Simulation summary

Formula, Space group, Functional, Remark, Energy of formation [eV/atom]
La2Nb2O5Se2, I4/mmm, r²SCAN, -, -2.80
zirconium palladium oxide (ZrPd₂O₆), No. 162, r²SCAN+D3(BJ), -, -1.52
Zr₂Mo₂S₅Te₃, No. 156, r²SCAN+rVV10, -, -1.01
Na2CdSTe, P3m1, RPA@r²SCAN, doubtful: it includes the strain energy of another functional's geometry, -1.06
Nb₂Zr₂NaGe₂O, No. 129, r²SCAN, -, -1.12
Y₆TeSe₃S₂, No. 12, r²SCAN, -, -1.99
SmHO, No. 216, r²SCAN, -, -2.42
intermetallic ZrNi₂Zn₃, No. 44, r²SCAN, -, -0.34